Simulation summary

Crystal  Symmetry  Theory  Result
SrSn2Te3  C2/m  WC  computed min. direct gap 0.804 eV
Cu1 Ge4 Hf2  Cmcm  DFT-PBEsol  net magnetization 0.00 μ_B/atom
β-BaCu4S3 (011)/hexagonal CaIn2P2 (10-10) heterointerface  -  r2SCAN+rVV10 with HSE06 band edges  VBO (BaCu4S3 − CaIn2P2) -0.34 eV; CBO (BaCu4S3 − CaIn2P2) -0.61 eV
Cu16 Mg6 Si7  Fm-3m  DFT-PBEsol  net magnetization 0.00 μ_B/atom